Within PET-OMAD-S (machine-learned potential), GeAs₂S₂Te₂ (No. 119) is found to have a unit cell volume (Z = 2) of 335.5 Å³.
Within GGA-PBEsol, LiMoC₂ (No. 166) is found to have a unit cell volume (hexagonal axes) of 124.1 Å³ and a number of formula units Z of 3.